Computed values

PET-OMAD-S (machine-learned potential) gives CuGa2PSe2 in I-4m2, no. 119 a stiffness matrix element C44 of 45.59 GPa, a Poisson's ratio from the Hill-averaged bulk and shear moduli of 0.299, a polycrystalline P-wave velocity of 4.745 km/s, a shear sound speed (polycrystalline) of 2.541 km/s and a θ_D from the mean sound velocity of 306.4 K.
r²SCAN gives MnNiPdPt intermetallic in Pmmm, no. 47 an elastic stiffness C11 of 245 GPa, an elastic stiffness C12 of 158 GPa, an elastic stiffness C13 of 157 GPa, an elastic stiffness C22 of 247 GPa, an elastic stiffness C23 of 134 GPa and an elastic stiffness C33 of 260 GPa.
HSE06+SOC predicts that Sr3CrN3 in P63/m has a σ_aa/τ at zero doping and T = 300 K of 5.0 ×10¹⁸ per Ω m s, a σ_aa/τ at zero doping and T = 600 K of 5.1 ×10¹⁸ per Ω m s, a σ_aa/τ at zero doping and T = 900 K of 5.2 ×10¹⁸ per Ω m s, a conductivity-to-relaxation-time ratio (undoped, c direction, 300 K) of 120 ×10¹⁸ per Ω m s, a conductivity-to-relaxation-time ratio (undoped, c direction, 600 K) of 120 ×10¹⁸ per Ω m s and a conductivity-to-relaxation-time ratio (undoped, c direction, 900 K) of 120 ×10¹⁸ per Ω m s.
r²SCAN+rVV10 predicts that monolayer GeSe on Al(111) has a W_ad (unrelaxed) of 0.641 J/m², an interlayer distance of 2.928 angstrom, a contact work function of 4.110 eV and a change in E_vac after adding the 2D layer of 0.177 eV.